DFT results

formula & symmetry & theory & result \\
\hline
Sr2NI & P63/mmc, No. 194 & r²SCAN+rVV10 & electron density of states mass 1.6 m_e; effective density of conduction states at 300 K 5e+19 per cm³; distance to the next conduction band 0.15 eV; hole mass 10 m_e; hole density of states mass 27 m_e; effective density of valence states at 300 K 3.6e+21 per cm³ \\
EuBr2 & P-3m1, No. 164 & r²SCAN+rVV10 & electron density of states mass 1.1 m_e; effective density of conduction states at 300 K 3e+19 per cm³; distance to the next conduction band of its spin 1.93 eV; distance to the conduction bottom of the other spin 0.59 eV; hole mass 21 m_e; hole density of states mass 20 m_e \\